DFT results

We ran GGA-PBEsol on PbTiS3 [Pm-3m, cubic] and found that its formation enthalpy is -0.83 eV atom⁻¹.